optB86b-vdW gives Nb2Hf2GeSi (space group P4mm, tetragonal) a unit cell volume of 107.1 Å³, a number of formula units Z of 1 and a volume per atom of 17.86 Å³.
optB88-vdW predicts that SnSi4Ge4C (space group Cm, monoclinic) has a unit cell volume of 411.0 Å³ and a number of atoms in the cell of 20.
PBEsol gives La4Co5Ru (space group C2/m) a unit cell volume (20 atoms) of 372.2 Å³ and a volume per atom of 18.61 Å³.
r2SCAN+rVV10 predicts that MoO2F (space group P4/mmm) has a unit cell volume of 57.04 Å³ and a number of atoms in the cell of 4.
LDA predicts that Sc3Zr3CoBi2 (space group P-62m, hexagonal) has a unit cell volume (9 atoms) of 189.2 Å³.
r2SCAN+U predicts that Sr3YCr2O8 (space group P1, triclinic) has a unit cell volume of 179.6 Å³, a number of atoms in the cell of 14 and a volume per atom of 12.83 Å³.
LDA predicts that InSeS (space group Cm) has a unit cell volume (12 atoms) of 278.0 Å³.
r2SCAN predicts that Cs2Na3(CN2)2(N3) (space group Fmmm) has a unit cell volume (56 atoms) of 904.4 Å³.
HISS gives Nb3TiB2Sn2 (space group P3m1, trigonal) a unit cell volume (Z = 1) of 127.3 Å³ and a volume per atom of 15.91 Å³.
r2SCAN+rVV10 predicts that LaNi2Si2 (space group I4/mmm) has a unit cell volume (10 atoms) of 160.6 Å³ and a volume per atom of 16.06 Å³.
PBEsol predicts that SnSc2Se2Te2 (space group Imm2, orthorhombic) has a unit cell volume (Z = 2) of 380.9 Å³.
rev-vdW-DF2 gives Mg4SeTe3 (space group P4mm) a unit cell volume of 231.3 Å³ and a number of formula units Z of 1.
PET-MAD-S 1.6 (machine-learned potential) predicts that gamma-TiAl (space group P4/mmm) has a unit cell volume (2 atoms) of 32.19 Å³.
PBE+D3(BJ) predicts that Cs2SnI6 (space group Fm-3m) has a unit cell volume (Z = 4) of 1602 Å³ and a volume per atom of 44.50 Å³.
SevenNet-0 (machine-learned potential) gives CePdGa6 (space group P4/mmm, tetragonal) a unit cell volume of 153.2 Å³ and a number of formula units Z of 1.
PBEsol gives ordered Cd0.25Hg0.5Zn0.25S (space group P1, triclinic) a unit cell volume (16 atoms) of 377.5 Å³.
OFR2 gives Mg2Si2PAs3 (space group C2, monoclinic) a unit cell volume of 359.9 Å³ and a number of formula units Z of 2.
r2SCAN0 predicts that AlBO3 (space group Pbcn, orthorhombic) has a unit cell volume (40 atoms) of 315.6 Å³.
PBE predicts that Mg3Hg3Se5S (space group Cm, monoclinic) has a unit cell volume (Z = 2) of 674.9 Å³ and a volume per atom of 28.12 Å³.
LDA predicts that InGaS2 (space group R3m, rhombohedral) has a unit cell volume (hexagonal axes) of 272.2 Å³ and a number of formula units Z of 3.
r2SCAN+rVV10 predicts that RbYO2 (space group P63/mmc) has a unit cell volume (8 atoms) of 134.6 Å³ and a volume per atom of 16.82 Å³.
r2SCAN+rVV10 predicts that K3GdF6 (space group P-3m1, trigonal) has a unit cell volume (Z = 1) of 171.2 Å³.
r2SCAN gives LiAg2PaS4 (space group P2/m, monoclinic) a unit cell volume (8 atoms) of 161.7 Å³.
PBEsol gives ZnTe a unit cell volume (Z = 4) of 223.5 Å³ and a volume per atom of 27.93 Å³.